{"compound": "trigonal LaMg2Sb2", "space_group": "No. 164", "method": "r2SCAN+rVV10", "remark": "metallic, and in good metals electrons carry most of the heat", "charge-carrier thermal conductivity LσT at 300 K calculated with r²SCAN [W/(m·K)]": 12, "bulk modulus divided by modulus of rigidity": 1.92, "longitudinal wave velocity [km/s]": 4.30, "vt [km/s]": 2.39, "mean acoustic wave velocity [km/s]": 2.66, "Debye temperature [K]": 258, "minimum lattice thermal conductivity [W/(m·K)]": 0.54}
{"compound": "trigonal ZrMoCN", "space_group": "No. 157", "method": "DFT (PBEsol)", "lowest q = 0 optical phonon frequency ν_opt (minus sign if imaginary) [cm-1]": 160.9, "basal-plane ρe-ph at 300 K [μΩ·cm]": 136.7, "ρph(300 K) along c [μΩ·cm]": 123.0, "electron-phonon mass enhancement parameter λ": 0.986, "electronic mean free path ℓ at 300 K [nm]": 1.562}
{"compound": "tetragonal Sr2Pd4GeAs3", "space_group": "No. 115", "method": "DFT (r2SCAN)", "minimum palladium–arsenic bond distance d_min [angstrom]": 2.51, "minimum palladium–germanium bond distance d_min [angstrom]": 2.55, "minimum strontium–arsenic bond distance d_min [angstrom]": 3.34}
{"compound": "hexagonal Cs4Rb2BiAs", "space_group": "No. 187", "method": "r2SCAN+rVV10", "computed VBM–CBM gap [eV]": 0.16}
{"compound": "ScFe2Co4Pt9", "space_group": "P4/mmm", "system": "(114) surface", "method": "DFT (r2SCAN)", "γ_surf [J m-2]": 1.84}
{"compound": "amorphous Sn0.44In0.21Ga0.18Al0.17O1.72", "method": "r2SCAN+rVV10", "remark": "a learned potential made the glass", "volumetric mass density [g/cm³]": 5.92}
{"compound": "monoclinic Li3FeAl2O6", "space_group": "No. 12", "method": "r2SCAN+U shifted to the HSE06 gap", "static refractive index n(0)": 1.81, "ε∞": 3.29, "refractive index at 589 nm": 1.85, "zero-frequency electronic birefringence Δn(0)": 0.083, "birefringence value (Δn) at λ = 589 nm": 0.094, "Abbe number (νd)": 34}
{"compound": "monoclinic InTeS", "space_group": "No. 14", "method": "r2SCAN+rVV10", "computed Kane energy at the minimum direct band gap [eV]": 0.04}
{"compound": "orthorhombic ordered Sr0.5Ca1.5Ge", "space_group": "No. 26", "system": "lithium dopant on a calcium site (LiCa), site 2b at 0.5 0.18 0.67", "method": "hybrid DFT (HSE06)", "(0/-) level relative to the valence band maximum [eV]": 0.01, "(0/-) level's depth below the conduction band minimum [eV]": 0.81}
{"compound": "amorphous Hf0.5Sc0.5O1.5N0.17 on 4H-SiC", "method": "r2SCAN with hybrid band edges", "remark": "a learned potential made the glass; this method failed a lab check: barrier for electrons", "conduction band offset (CBO, the insulator relative to the semiconductor) [eV]": 0.415}
{"compound": "tetragonal PdNiSn4", "space_group": "No. 123", "system": "at 4 GPa", "method": "DFT (LDA)", "electronic DOS in a window of about ±0.2 eV centered on the Fermi energy [states/eV per atom]": 0.399}
{"compound": "MgSe/ZnSTe (75% Te) heterostructure, pseudomorphic on InP(001)", "method": "HSE06 + spin-orbit coupling", "conduction band discontinuity ΔEc (positive if higher in the second layer) [eV]": -0.052, "valence band discontinuity ΔEv (positive if higher in the first layer) [eV]": -1.651, "computed bandgap of the first layer [eV]": 3.524, "computed bandgap of the second layer [eV]": 1.821}
{"compound": "Cu5AgAu2", "space_group": "Pbam", "method": "DFT (r2SCAN)", "⟨V_Bader⟩(Cu) [Å3]": 11.6, "⟨V_Bader⟩(Ag) [Å3]": 15.3, "⟨V_Bader⟩(Au) [Å3]": 18.5}
{"compound": "monoclinic Li4RhHfO6", "space_group": "No. 5", "method": "DFT (r2SCAN)", "hole effective mass along the b axis [mₑ]": 3.1, "hole effective mass at 9° from the normal to the bc plane [mₑ]": 4.4, "mh at 9° to [001] [mₑ]": 8.8}
{"compound": "GeSb2Te4", "space_group": "R3m", "method": "r2SCAN+rVV10", "rms displacement of Ge along c at 298 K [angstrom]": 0.129, "rms displacement of Ge perpendicular to c at 298 K [angstrom]": 0.123, "rms displacement of Sb along c at 298 K [angstrom]": 0.148, "rms displacement of Sb perpendicular to c at 298 K [angstrom]": 0.117, "rms displacement of Te along c at 298 K [angstrom]": 0.116, "rms displacement of Te perpendicular to c at 298 K [angstrom]": 0.110}
{"compound": "trigonal HfTaSe2Te2", "space_group": "No. 164", "method": "rVV10", "electronic DOS in a window of about ±0.2 eV centered on the Fermi energy [states/eV per atom]": 0.487, "Hill shear modulus [GPa]": 23.28, "VRH Young's modulus [GPa]": 57.36, "second-order elastic constant C11 [GPa]": 100.2, "second-order elastic constant C12 [GPa]": 22.04, "second-order elastic constant C13 [GPa]": 13.40}
{"compound": "orthorhombic La2NiRh", "space_group": "No. 38", "method": "DFT (r2SCAN)", "remark": "metallic, and in good metals electrons carry most of the heat", "bulk modulus divided by modulus of rigidity": 4.01, "longitudinal wave velocity [km/s]": 3.41, "vt [km/s]": 1.48, "mean acoustic wave velocity [km/s]": 1.67, "Debye temperature [K]": 174, "minimum lattice thermal conductivity [W/(m·K)]": 0.44}
{"compound": "trigonal RbPuSnCl6", "space_group": "No. 149", "method": "r2SCAN+U", "saturation magnetic polarisation Js [T]": 0.18}
{"compound": "tetragonal HgBeSe2", "space_group": "No. 122", "method": "r2SCANh", "computed minimum direct energy gap [eV]": 1.92, "computed Eg (with SOC) [eV]": 1.83, "crystal density [g/cm³]": 6.86, "energy relative to competing phases [meV/atom]": 26}
{"compound": "orthorhombic TiSbSe3", "space_group": "No. 62", "method": "r2SCAN+rVV10", "saturation magnetic polarisation Js [T]": 0.095, "P(EF) [%]": 100}
{"compound": "monolayer WS2 on Td-MoTe2", "method": "r2SCAN+rVV10", "unrelaxed work of adhesion [J m-2]": 0.270, "interlayer distance [angstrom]": 3.449, "contact work function [eV]": 4.731, "vacuum level shift on adding the 2D layer [eV]": 0.063}
{"compound": "Ba2AlSbTe5", "space_group": "Pnma", "method": "r2SCAN + spin-orbit coupling", "spin-splitting energy ΔE (VB) [meV]": 0.00, "valence-band spin-splitting strength αv [eV Å]": 0.00, "conduction-band spin splitting [meV]": 0.00, "conduction-band spin-splitting coefficient α [eV Å]": 0.00}
{"compound": "α-P3N5", "space_group": "No. 15", "system": "nitrogen interstitial (N_i)", "method": "r2SCAN with HSE06 band edges", "remark": "further charges may be stable", "E_ZPL (hole capture, initial charge -1) [eV]": 2.67, "classical activation energy for non-radiative capture of a hole by the defect with charge -1 [eV]": 0.07}
{"compound": "SnGe2STe2", "space_group": "P3m1", "method": "r2SCAN-L", "harmonic mean of the directional hole effective masses [mₑ]": 0.351}